Within r²SCAN + SOC, AgSn2TeS3 (R-3m) (remark: The undoped crystal's own electrons and holes change the coefficient by 10 μV/K or more up to 10¹⁹ per cm³ at 300 K, up to 10²⁰ at 600 K and up to 10²¹ at 900 K, and the second set's often at heavier doping and lower temperature too. Those values, of which some even have their sign reversed, hang on the gap, and on giving electrons and holes the same relaxation time. r2SCAN usually makes a gap too narrow. HSE06 gives these bands a gap of 0.49 eV) is found to have an intrinsic a-axis conductivity normalised by the relaxation time τ at room temperature of 0.14 ×10¹⁸ per Ω m s, an intrinsic a-axis conductivity normalised by the relaxation time τ at 600 K of 1.9 ×10¹⁸ per Ω m s, an intrinsic a-axis conductivity normalised by the relaxation time τ at 900 K of 5.8 ×10¹⁸ per Ω m s, a conductivity-to-relaxation-time ratio (undoped, c direction, 300 K) of 0.41 ×10¹⁸ per Ω m s, a conductivity-to-relaxation-time ratio (undoped, c direction, 600 K) of 4.1 ×10¹⁸ per Ω m s and a conductivity-to-relaxation-time ratio (undoped, c direction, 900 K) of 9.8 ×10¹⁸ per Ω m s.
Nb2Co2GaSb (I-42d) was studied in r²SCAN + SOC (remark: The undoped crystal's own electrons and holes change the coefficient by 10 μV/K or more up to 10¹⁹ per cm³ at 900 K, and the second set's often at heavier doping and lower temperature too. Those values hang on the gap, and on giving electrons and holes the same relaxation time. HSE06 gives these bands a gap of 1.22 eV), where its relaxation-time-normalized electrical conductivity of the undoped crystal at 600 K equals 0.00065 ×10¹⁸ per Ω m s and its relaxation-time-normalized electrical conductivity of the undoped crystal at 900 K equals 0.034 ×10¹⁸ per Ω m s.
Within r²SCAN + SOC, SnNb3S6 (P63/mcm) (remark: The undoped crystal's own electrons and holes change the coefficient by 10 μV/K or more up to 10²¹ per cm³ at 300 K, up to 10²¹ at 600 K and up to 10²¹ at 900 K, and the second set's often at heavier doping and lower temperature too. Those values hang on the overlap, and on giving electrons and holes the same relaxation time. r2SCAN can close a real gap. HSE06 gives these bands no gap) is found to have an intrinsic a-axis conductivity normalised by the relaxation time τ at room temperature of 150 ×10¹⁸ per Ω m s, an intrinsic a-axis conductivity normalised by the relaxation time τ at 600 K of 150 ×10¹⁸ per Ω m s, an intrinsic a-axis conductivity normalised by the relaxation time τ at 900 K of 140 ×10¹⁸ per Ω m s, a conductivity-to-relaxation-time ratio (undoped, c direction, 300 K) of 4.8 ×10¹⁸ per Ω m s, a conductivity-to-relaxation-time ratio (undoped, c direction, 600 K) of 6.1 ×10¹⁸ per Ω m s and a conductivity-to-relaxation-time ratio (undoped, c direction, 900 K) of 7.5 ×10¹⁸ per Ω m s.
BeCdGe2P4 (I-4) was studied in r²SCAN + SOC, where its relaxation-time-normalized electrical conductivity of the undoped crystal at 600 K equals 3.8e-05 ×10¹⁸ per Ω m s and its relaxation-time-normalized electrical conductivity of the undoped crystal at 900 K equals 0.0045 ×10¹⁸ per Ω m s.
Within HSE06 + SOC, 2H-MoSe2 is found to have a relaxation-time-normalized electrical conductivity of the undoped crystal at 900 K of 0.0024 ×10¹⁸ per Ω m s.
MgSiAsP (Cc) was studied in r²SCAN + SOC, where its relaxation-time-normalized electrical conductivity of the undoped crystal at 900 K equals 0.00042 ×10¹⁸ per Ω m s.
LiTbGe (P-62m) was studied in r²SCAN + SOC (remark: The undoped crystal's own electrons and holes change the coefficient by 10 μV/K or more up to 10²⁰ per cm³ at 300 K, up to 10²⁰ at 600 K and up to 10²¹ at 900 K, and the second set's often at heavier doping and lower temperature too. Those values, of which some even have their sign reversed, hang on the overlap, and on giving electrons and holes the same relaxation time. r2SCAN can close a real gap. In the DFT code and without spin-orbit coupling, HSE06 gives these bands no gap), where its relaxation-time-normalized electrical conductivity of the undoped crystal at room temperature equals 9.8 ×10¹⁸ per Ω m s, its relaxation-time-normalized electrical conductivity of the undoped crystal at 600 K equals 15 ×10¹⁸ per Ω m s and its relaxation-time-normalized electrical conductivity of the undoped crystal at 900 K equals 21 ×10¹⁸ per Ω m s.
Within r²SCAN + SOC, SbAsSe3 (P21/m) (remark: The undoped crystal's own electrons and holes change the coefficient by 10 μV/K or more up to 10¹⁹ per cm³ at 600 K and up to 10²⁰ at 900 K, and the second set's often at heavier doping and lower temperature too. Those values, of which some even have their sign reversed, hang on the gap, and on giving electrons and holes the same relaxation time. r2SCAN usually makes a gap too narrow. HSE06 gives these bands a gap of 0.54 eV) is found to have an intrinsic electrical conductivity in the most conductive direction divided by the relaxation time at room temperature of 0.0079 ×10¹⁸ per Ω m s, an intrinsic electrical conductivity in the most conductive direction divided by the relaxation time at 600 K of 0.52 ×10¹⁸ per Ω m s, an intrinsic electrical conductivity in the most conductive direction divided by the relaxation time at 900 K of 2.7 ×10¹⁸ per Ω m s, a second-largest eigenvalue of the σ/τ tensor at zero doping and 300 K of 0.0037 ×10¹⁸ per Ω m s, a second-largest eigenvalue of the σ/τ tensor at zero doping and 600 K of 0.24 ×10¹⁸ per Ω m s and a second-largest eigenvalue of the σ/τ tensor at zero doping and 900 K of 1.3 ×10¹⁸ per Ω m s.
Na2PdSe2 (Cmc21) was studied in HSE06 + SOC, where its relaxation-time-normalized electrical conductivity of the undoped crystal at 900 K equals 0.0011 ×10¹⁸ per Ω m s.
Cs2SiP2 (Ibam) was studied in r²SCAN + SOC, where its intrinsic a-axis conductivity normalised by the relaxation time τ at 900 K equals 0.00027 ×10¹⁸ per Ω m s, its σ_bb/τ at zero doping and T = 900 K equals 0.00029 ×10¹⁸ per Ω m s and its conductivity-to-relaxation-time ratio (undoped, c direction, 900 K) equals 0.00093 ×10¹⁸ per Ω m s.
BaMoON2 (C2221) was studied in HSE06 + SOC, where its intrinsic a-axis conductivity normalised by the relaxation time τ at 900 K equals 6e-05 ×10¹⁸ per Ω m s, its σ_bb/τ at zero doping and T = 900 K equals 0.00015 ×10¹⁸ per Ω m s and its conductivity-to-relaxation-time ratio (undoped, c direction, 900 K) equals 3.4e-05 ×10¹⁸ per Ω m s.
Within HSE06 + SOC, Cu2MgSiTe4 (I-42m) is found to have a relaxation-time-normalized electrical conductivity of the undoped crystal at 900 K of 0.0013 ×10¹⁸ per Ω m s.
Bi2Te2S (P21/m) was studied in HSE06 + SOC, where its electrical conductivity divided by relaxation time (undoped, third-best conducting axis, 300 K) equals 0.048 ×10¹⁸ per Ω m s, its electrical conductivity divided by relaxation time (undoped, third-best conducting axis, 600 K) equals 0.64 ×10¹⁸ per Ω m s and its electrical conductivity divided by relaxation time (undoped, third-best conducting axis, 900 K) equals 1.7 ×10¹⁸ per Ω m s.
CoGeS (P21/c) was studied in r²SCAN + SOC (remark: The undoped crystal's own electrons and holes change the coefficient by 10 μV/K or more up to 10¹⁸ per cm³ at 300 K, up to 10²⁰ at 600 K and up to 10²⁰ at 900 K, and the second set's often at heavier doping and lower temperature too. Those values hang on the gap, and on giving electrons and holes the same relaxation time. r2SCAN usually makes a gap too narrow. HSE06 gives these bands a gap of 0.39 eV), where its relaxation-time-normalized electrical conductivity of the undoped crystal at room temperature equals 0.088 ×10¹⁸ per Ω m s, its relaxation-time-normalized electrical conductivity of the undoped crystal at 600 K equals 1.9 ×10¹⁸ per Ω m s and its relaxation-time-normalized electrical conductivity of the undoped crystal at 900 K equals 6.3 ×10¹⁸ per Ω m s.
Cs2Te3 (Cmc21) was studied in HSE06 + SOC, where its relaxation-time-normalized electrical conductivity of the undoped crystal at 600 K equals 0.00043 ×10¹⁸ per Ω m s and its relaxation-time-normalized electrical conductivity of the undoped crystal at 900 K equals 0.023 ×10¹⁸ per Ω m s.
Within r²SCAN + SOC, orthorhombic Ag2SO4 is found to have a relaxation-time-normalized electrical conductivity of the undoped crystal at 900 K of 0.00035 ×10¹⁸ per Ω m s.
Within HSE06 + SOC, Cu4Mo5O17 (P-1) (remark: The electrons are so heavy that they may hop rather than move in bands, which the calculation assumes) is found to have a relaxation-time-normalized electrical conductivity of the undoped crystal at 900 K of 0.00015 ×10¹⁸ per Ω m s.
Within r²SCAN + SOC, Pd5InAs (P4/mmm) (remark: The undoped crystal's own electrons and holes change the coefficient by 10 μV/K or more up to 10²⁰ per cm³ at 300 K, up to 10²¹ at 600 K and up to 10²¹ at 900 K, and the second set's often at heavier doping and lower temperature too. Those values, of which some even have their sign reversed, hang on the overlap, and on giving electrons and holes the same relaxation time. r2SCAN can close a real gap) is found to have a relaxation-time-normalized electrical conductivity of the undoped crystal at room temperature of 220 ×10¹⁸ per Ω m s, a relaxation-time-normalized electrical conductivity of the undoped crystal at 600 K of 220 ×10¹⁸ per Ω m s and a relaxation-time-normalized electrical conductivity of the undoped crystal at 900 K of 230 ×10¹⁸ per Ω m s.
Within r²SCAN + SOC, Ag3PS4 (Pmn21) is found to have a relaxation-time-normalized electrical conductivity of the undoped crystal at 900 K of 0.00043 ×10¹⁸ per Ω m s.
In7Te10 (R32) was studied in r²SCAN + SOC (remark: The undoped crystal's own electrons and holes change the coefficient by 10 μV/K or more up to 10¹⁸ per cm³ at 900 K, and the second set's often at heavier doping and lower temperature too. Those values hang on the gap, and on giving electrons and holes the same relaxation time. r2SCAN usually makes a gap too narrow. In the DFT code and without spin-orbit coupling, HSE06 gives these bands a gap of 1.72 eV), where its intrinsic a-axis conductivity normalised by the relaxation time τ at 600 K equals 3e-05 ×10¹⁸ per Ω m s, its intrinsic a-axis conductivity normalised by the relaxation time τ at 900 K equals 0.0026 ×10¹⁸ per Ω m s, its conductivity-to-relaxation-time ratio (undoped, c direction, 600 K) equals 4.4e-05 ×10¹⁸ per Ω m s and its conductivity-to-relaxation-time ratio (undoped, c direction, 900 K) equals 0.0035 ×10¹⁸ per Ω m s.
Within r²SCAN + SOC, high-pressure delta-V2O5 is found to have an intrinsic electrical conductivity in the most conductive direction divided by the relaxation time at 900 K of 0.0011 ×10¹⁸ per Ω m s, a second-largest eigenvalue of the σ/τ tensor at zero doping and 900 K of 0.00056 ×10¹⁸ per Ω m s and an electrical conductivity divided by relaxation time (undoped, third-best conducting axis, 900 K) of 0.00016 ×10¹⁸ per Ω m s.
Within r²SCAN + SOC, Sm3GaC (Pm-3m) (remark: The undoped crystal's own electrons and holes change the coefficient by 10 μV/K or more up to 10²⁰ per cm³ at 300 K, up to 10²¹ at 600 K and up to 10²¹ at 900 K, and the second set's often at heavier doping and lower temperature too. Those values hang on the overlap, and on giving electrons and holes the same relaxation time. r2SCAN can close a real gap) is found to have a relaxation-time-normalized electrical conductivity of the undoped crystal at room temperature of 27 ×10¹⁸ per Ω m s, a relaxation-time-normalized electrical conductivity of the undoped crystal at 600 K of 39 ×10¹⁸ per Ω m s and a relaxation-time-normalized electrical conductivity of the undoped crystal at 900 K of 52 ×10¹⁸ per Ω m s.
Within HSE06 + SOC, SrCaMg2Sn2 (P3m1) is found to have a relaxation-time-normalized electrical conductivity of the undoped crystal at room temperature of 33 ×10¹⁸ per Ω m s, a relaxation-time-normalized electrical conductivity of the undoped crystal at 600 K of 35 ×10¹⁸ per Ω m s and a relaxation-time-normalized electrical conductivity of the undoped crystal at 900 K of 39 ×10¹⁸ per Ω m s.
PbP7 (P21/c) was studied in r²SCAN + SOC (remark: The undoped crystal's own electrons and holes change the coefficient by 10 μV/K or more up to 10¹⁸ per cm³ at 900 K, and the second set's often at heavier doping and lower temperature too. Those values hang on the gap, and on giving electrons and holes the same relaxation time. r2SCAN usually makes a gap too narrow. HSE06 gives these bands a gap of 1.21 eV), where its intrinsic electrical conductivity in the most conductive direction divided by the relaxation time at 600 K equals 0.0024 ×10¹⁸ per Ω m s, its intrinsic electrical conductivity in the most conductive direction divided by the relaxation time at 900 K equals 0.084 ×10¹⁸ per Ω m s, its second-largest eigenvalue of the σ/τ tensor at zero doping and 600 K equals 0.0014 ×10¹⁸ per Ω m s, its second-largest eigenvalue of the σ/τ tensor at zero doping and 900 K equals 0.041 ×10¹⁸ per Ω m s, its electrical conductivity divided by relaxation time (undoped, third-best conducting axis, 600 K) equals 0.00038 ×10¹⁸ per Ω m s and its electrical conductivity divided by relaxation time (undoped, third-best conducting axis, 900 K) equals 0.011 ×10¹⁸ per Ω m s.